Tl5Hg2Te5 (C2/m) by Meep, on r²SCAN → dense-line contrast of the mask 94.1 %, best focus (BF) difference between two pitches on the photomask 14.3 nm
ZrSb (P2₁3, #198) by Meep, on r²SCAN+rVV10 → dense-line contrast of the mask 92.4 %, best focus (BF) difference between two pitches on the photomask 9.4 nm